Simulation summary

As4Ga5P (space group Imm2); DFT (PBEsol); cell volume V: 442.6 Å³; number of atoms in the cell: 20; volume per atom: 22.13 Å³
F12Fe2Pb3 (space group P-1); r²SCAN+U; cell volume V: 479.4 Å³; number of formula units Z: 2